Simulation summary

1. CuLa2Sr [No. 99]: SG4 average DOS within approximately ±0.2 eV of the Fermi level 1.124 states/eV per atom, mean Fermi speed 2.671 10⁵ m/s